First-principles data

Formula & Space group & System & Functional & Remark & Result \\
\hline
Lu$_{3}$BiO$_{3}$ & C2/m & holes & r2SCAN + SOC & The undoped crystal's own electrons and holes change the coefficient by 10 μV/K or more up to 10¹⁸ per cm³ at 300 K, up to 10¹⁹ at 600 K and up to 10²⁰ at 900 K, and the second set's often at heavier doping and lower temperature too. Those values hang on the gap, and on giving electrons and holes the same relaxation time. r2SCAN usually makes a gap too narrow. HSE06 gives these bands a gap of 0.48 eV & absolute Seebeck coefficient S(T = 600 K) at doping level N = 1e+18 cm⁻³ 272 μV/K; absolute Seebeck coefficient S(T = 600 K) at doping level N = 1e+19 cm⁻³ 275 μV/K; absolute Seebeck coefficient S(T = 600 K) at doping level N = 1e+20 cm⁻³ 202 μV/K; absolute Seebeck coefficient S(T = 600 K) at doping level N = 1e+21 cm⁻³ 52 μV/K \\
Mn$_{2}$Sn(PO$_{4}$)$_{3}$ & R$\bar{3}$c & - & r2SCAN+U & - & Mn 3d orbital occupancy per atom 5.0; centroid of the occupied Mn 3d PDOS (E$_{F}$ = 0) -3.19 eV; Sn 5s orbital occupancy per atom 0.7; centroid of the occupied Sn 5s PDOS (E$_{F}$ = 0) -9.54 eV; Sn 5p orbital occupancy per atom 0.9; centroid of the occupied Sn 5p PDOS (E$_{F}$ = 0) -7.34 eV \\
Hf2CSe & R3m & - & HSE06 hybrid DFT & doubtful: it includes the strain energy of another functional's geometry & formation enthalpy -1.29 eV per atom \\
SrHgSiS$_{4}$ & Pnn2 & - & HISS & - & HISS-predicted energy gap 3.39 eV; calculated difference between the lowest direct and fundamental band gaps (E$_{dir}$ − E$_{g}$) in HISS 0.17 eV \\
La$_{2}$Pt$_{9}$Al & Cmmm & - & r2SCAN meta-GGA & - & nearest-neighbour Pt–Al distance 2.62 angstrom; shortest Pt–Pt distance 2.67 angstrom; nearest-neighbour La–Pt distance 3.09 angstrom \\
Dy2Al3Ge4 & Cmce & - & r2SCAN meta-GGA & - & unscreened plasma energy of the conduction electrons 3.69 eV; smallest eigenvalue of the unscreened plasma frequency tensor 1.88 eV; energy of the lowest plasmon mode 16.04 eV; solar absorptance α$_{s}$ (opaque) 37 %; T$_{vis}$ of a 10 nm film 12 %; energy width ΔE of the hyperbolic window 0.00 eV \\
bixbyite Y$_{2}$O$_{3}$ & - & F$_{O}$-V$_{O}$ pair & r2SCAN meta-GGA & F_O–v_O(-1) has rearranged away from the named sites & (0/-) CTL above the VBM 4.46 eV; (-/2-) CTL above the VBM 4.66 eV \\
LiRhS$_{2}$ & P$\bar{3}$m1 & - & r2SCAN shifted to the HSE06 gap & - & n$_{o}$(589 nm) 4.15; refractive index along the c axis at 589 nm 3.82 \\
LaRu$_{4}$P$_{12}$ & Im$\bar{3}$ & - & r2SCAN meta-GGA & - & La 5d partial density of states at the Fermi level per eV per La atom 0.079; La 4f partial density of states at the Fermi level per eV per La atom 0.20; Ru 4d partial density of states at the Fermi level per eV per Ru atom 0.21; P 3p partial density of states at the Fermi level per eV per P atom 0.25 \\
ZrP$_{2}$S$_{6}$ & Fdd2 & - & r2SCAN + SOC & - & E$_{g}$ (r2SCAN+SOC) 2.36 eV \\
ordered GeSe$_{0.5}$S$_{0.5}$ & Pmc2$_{1}$ & - & r2SCAN+rVV10 & - & magnetic moment per atom 0.00 μ_B/atom \\
Li3AgCl4 & R3m & - & r2SCAN meta-GGA & - & m$_{e}$* 0.72 m0 \\
ordered Ge$_{0.25}$Si$_{0.75}$ & P$\bar{4}$m2 & - & HSE06 hybrid DFT & - & calculated minimum direct band gap 1.20 eV \\
Cd(VO)$_{2}$(PO$_{4}$)$_{2}$ & Fdd2 & - & Meep, on r2SCAN+U with the gap of HSE06 & - & WGP ER (λ = 193 nm) 24.5 dB; WGP transmission T (λ = 193 nm) 33 % \\
Bi$_{2}$CuTiO$_{6}$ & P2$_{1}$/c & - & r2SCAN meta-GGA & - & single-crystal elastic constant C11 243 GPa; single-crystal elastic constant C12 115 GPa; single-crystal elastic constant C13 91.8 GPa; single-crystal elastic constant C22 254 GPa; single-crystal elastic constant C23 91.9 GPa; single-crystal elastic constant C33 115 GPa \\
Cr$_{2}$MnGeN & Pmm2 & - & r2SCAN meta-GGA & metallic, and in good metals electrons carry most of the heat & bulk modulus divided by modulus of rigidity 2.24; longitudinal wave velocity 5.24 km s⁻¹; transverse speed of sound 2.77 km s⁻¹; average sound velocity 3.10 km s⁻¹; T$_{Debye}$ 395 K; minimal lattice thermal conductivity (k$_{min}$) 1.1 W/m·K \\
RePt$_{5}$ & Cmmm & - & WC & doubtful: it includes the strain energy of another functional's geometry & formation enthalpy -0.04 eV per atom \\
TiPt$_{2}$Se$_{4}$Te$_{2}$ & P$\bar{3}$m1 & +1% uniaxial strain parallel to [11$\bar{2}$0] & v2-sregTM & - & N(E) within ~0.2 eV of E$_{F}$ 0.346 states/eV per atom; spin polarization P close to the Fermi level 52.82 %; maximum atom-resolved spin moment 0.242 Bohr magnetons \\
Ca$_{2}$Au$_{3}$Sn & Pmm2 & - & r2SCAN meta-GGA & - & Fermi-level density of states 0.38 per eV per atom \\
SrMo$_{2}$Si$_{2}$C & P4/mmm & - & r2SCAN meta-GGA & - & formation enthalpy -0.31 eV per atom \\
Na$_{2}$PmAcSe$_{4}$ & P2/m & - & r2SCAN+rVV10 & 4f levels left out & hull distance 11 meV per atom; theoretical density 5.39 g/cm³; formation energy per atom including spin-orbit coupling -1.963 eV per atom \\
Sc$_{6}$MoO$_{12}$ & R$\bar{3}$ & - & derived from AMSET without the carriers' screening of phonons (r2SCAN's bands fitted to HSE06's, with spin-orbit coupling), and from the phonons' Boltzmann equation (r2SCAN) & - & peak n-type ZT at 900 K with the lattice thermal conductivity scaled from 300 K 0.050 \\
NbVCo$_{2}$Sn$_{2}$ & Pm & - & HSE06 hybrid DFT & - & calculated band gap 1.28 eV \\
Ca$_{7}$Mg$_{3}$ & C2/m & - & r2SCAN meta-GGA & - & imaginary dielectric function ε$_{2}$ (interband only) at 3 eV 2.8; imaginary dielectric function ε$_{2}$ (interband only) at 5 eV 3.0 \\